{"compound": "monoclinic Rb2CeAg2Se4", "space_group": "C2/m", "method": "r²SCAN+rVV10", "band centre from the valence band top (filled shells, Ce 4f) [eV]": -1.06, "electrons per atom (filled shells, Se 4p)": 4.8, "band centre from the valence band top (filled shells, Se 4p) [eV]": -2.18}
{"compound": "orthorhombic CsAc2AgS4", "space_group": "Cmcm", "method": "r²SCAN+rVV10", "band centre from the valence band top (filled shells, Ac 5f) [eV]": -2.46, "electrons per atom (filled shells, S 3p)": 4.8, "band centre from the valence band top (filled shells, S 3p) [eV]": -1.77}
{"compound": "triclinic RbKSiTe3", "space_group": "P-1", "method": "r²SCAN+rVV10", "band centre from the valence band top (filled shells, Te 5s) [eV]": -10.05, "electrons per atom (filled shells, Te 5p)": 4.7, "band centre from the valence band top (filled shells, Te 5p) [eV]": -1.39}
{"compound": "cubic AlAsTe", "space_group": "P213", "method": "r2SCAN", "band centre from the valence band top (filled shells, Te 5s) [eV]": -11.48, "electrons per atom (filled shells, Te 5p)": 4.1, "band centre from the valence band top (filled shells, Te 5p) [eV]": -3.17}
{"compound": "monoclinic CrPSeS3", "space_group": "C2/m", "method": "r²SCAN+rVV10", "band centre from the valence band top (filled shells, S 3p) [eV]": -2.91}
{"compound": "MnTh2Se5", "space_group": "C2/c", "method": "r²SCAN+rVV10", "band centre from the valence band top (filled shells, Se 4p) [eV]": -2.80}
{"compound": "orthorhombic K2PbInBr5", "space_group": "Cmc21", "method": "r²SCAN+rVV10", "band centre from the valence band top (filled shells, In 5s) [eV]": -2.38, "electrons per atom (filled shells, In 5p)": 0.8, "electrons per atom (filled shells, Br 4p)": 5.5, "band centre from the valence band top (filled shells, Br 4p) [eV]": -2.18}
{"compound": "Pb4SeBr6", "space_group": "Imm2", "method": "r²SCAN+rVV10", "band centre from the valence band top (filled shells, Br 4p) [eV]": -2.21}